Computed values

At the r2SCAN level, orthorhombic Sr<sub>3</sub>Ir<sub>4</sub>Si<sub>4</sub> in Immm shows an ε<sub>2</sub>^inter(0.5 eV) of 47, an ε<sub>2</sub>^inter(0.75 eV) of 45, an ε<sub>2</sub>^inter(1 eV) of 30, an ε<sub>2</sub>^inter(1.25 eV) of 26, an ε<sub>2</sub>^inter(1.5 eV) of 20 and an ε<sub>2</sub>^inter(2 eV) of 18.
According to r2SCAN, Hf2CrIn in P4/mmm has an ε<sub>2</sub>^inter(0.5 eV) of 35, an ε<sub>2</sub>^inter(0.75 eV) of 22, an ε<sub>2</sub>^inter(1 eV) of 18, an ε<sub>2</sub>^inter(1.25 eV) of 17, an ε<sub>2</sub>^inter(1.5 eV) of 17 and an ε<sub>2</sub>^inter(2 eV) of 24.
At the r2SCAN level, hexagonal Sc<sub>3</sub>RuGa<sub>3</sub>Sn<sub>2</sub> in P-62m shows an ε<sub>2</sub>^inter(0.5 eV) of 25, an ε<sub>2</sub>^inter(0.75 eV) of 24, an ε<sub>2</sub>^inter(1 eV) of 25, an ε<sub>2</sub>^inter(1.25 eV) of 22, an ε<sub>2</sub>^inter(1.5 eV) of 23 and an ε<sub>2</sub>^inter(2 eV) of 18.
At the r2SCAN level, orthorhombic YRhBi in Pnma shows an ε<sub>2</sub>^inter(0.5 eV) of 31, an ε<sub>2</sub>^inter(0.75 eV) of 20, an ε<sub>2</sub>^inter(1 eV) of 13, an ε<sub>2</sub>^inter(1.25 eV) of 16, an ε<sub>2</sub>^inter(1.5 eV) of 14 and an ε<sub>2</sub>^inter(2 eV) of 12.
According to r2SCAN, monoclinic LaAg<sub>3</sub>Au in P2<sub>1</sub>/m has an ε<sub>2</sub>^inter(3 eV) of 7.5 and an ε<sub>2</sub>^inter(5 eV) of 6.3.
According to r2SCAN, TiMnP in P-62m has an ε<sub>2</sub>^inter(0.5 eV) of 61, an ε<sub>2</sub>^inter(0.75 eV) of 47, an ε<sub>2</sub>^inter(1 eV) of 37, an ε<sub>2</sub>^inter(1.25 eV) of 31, an ε<sub>2</sub>^inter(1.5 eV) of 27 and an ε<sub>2</sub>^inter(2 eV) of 23.
At the r2SCAN level, cubic Li<sub>2</sub>AgAl in F-43m shows an ε<sub>2</sub>^inter(0.5 eV) of 33, an ε<sub>2</sub>^inter(0.75 eV) of 24, an ε<sub>2</sub>^inter(1 eV) of 9.0, an ε<sub>2</sub>^inter(1.25 eV) of 4.5, an ε<sub>2</sub>^inter(1.5 eV) of 2.7 and an ε<sub>2</sub>^inter(2 eV) of 1.3.
According to r2SCAN, cubic PrTl in Pm-3m has an ε<sub>2</sub>^inter(0.5 eV) of 23, an ε<sub>2</sub>^inter(0.75 eV) of 36, an ε<sub>2</sub>^inter(1 eV) of 50, an ε<sub>2</sub>^inter(1.25 eV) of 45, an ε<sub>2</sub>^inter(1.5 eV) of 34 and an ε<sub>2</sub>^inter(2 eV) of 25.
According to r2SCAN, orthorhombic Sc<sub>2</sub>Zn in Pnma has an ε<sub>2</sub>^inter(3 eV) of 11 and an ε<sub>2</sub>^inter(5 eV) of 4.0.
At the r2SCAN level, orthorhombic Sc<sub>2</sub>SbSe in Pnma shows an ε<sub>2</sub>^inter(0.5 eV) of 29, an ε<sub>2</sub>^inter(0.75 eV) of 20, an ε<sub>2</sub>^inter(1 eV) of 15, an ε<sub>2</sub>^inter(1.25 eV) of 11, an ε<sub>2</sub>^inter(1.5 eV) of 8.9 and an ε<sub>2</sub>^inter(2 eV) of 7.9.
According to r2SCAN, rhombohedral MgPt<sub>6</sub>Ga<sub>8</sub> in R-3 has an ε<sub>2</sub>^inter(0.5 eV) of 51, an ε<sub>2</sub>^inter(0.75 eV) of 25, an ε<sub>2</sub>^inter(1 eV) of 18, an ε<sub>2</sub>^inter(1.25 eV) of 13, an ε<sub>2</sub>^inter(1.5 eV) of 11 and an ε<sub>2</sub>^inter(2 eV) of 15.
At the r2SCAN level, Sr2Au4AlGe3 in P-4m2 shows an ε<sub>2</sub>^inter(0.5 eV) of 38, an ε<sub>2</sub>^inter(0.75 eV) of 41, an ε<sub>2</sub>^inter(1 eV) of 25, an ε<sub>2</sub>^inter(1.25 eV) of 17, an ε<sub>2</sub>^inter(1.5 eV) of 16 and an ε<sub>2</sub>^inter(2 eV) of 13.
According to r2SCAN, LaMg4Zn in P-62m has an ε<sub>2</sub>^inter(3 eV) of 8.5 and an ε<sub>2</sub>^inter(5 eV) of 3.6.
According to r2SCAN, trigonal ThMgPd<sub>2</sub>Ge<sub>2</sub> in P-3m1 has an ε<sub>2</sub>^inter(3 eV) of 12 and an ε<sub>2</sub>^inter(5 eV) of 10.
According to r2SCAN, SrZn2 in P63/mmc has an ε<sub>2</sub>^inter(0.5 eV) of 64, an ε<sub>2</sub>^inter(0.75 eV) of 48, an ε<sub>2</sub>^inter(1 eV) of 37, an ε<sub>2</sub>^inter(1.25 eV) of 35, an ε<sub>2</sub>^inter(1.5 eV) of 22 and an ε<sub>2</sub>^inter(2 eV) of 22.
At the r2SCAN level, Ir2MnGa in Fm-3m shows an ε<sub>2</sub>^inter(0.5 eV) of 25, an ε<sub>2</sub>^inter(0.75 eV) of 23, an ε<sub>2</sub>^inter(1 eV) of 19, an ε<sub>2</sub>^inter(1.25 eV) of 19, an ε<sub>2</sub>^inter(1.5 eV) of 16 and an ε<sub>2</sub>^inter(2 eV) of 20.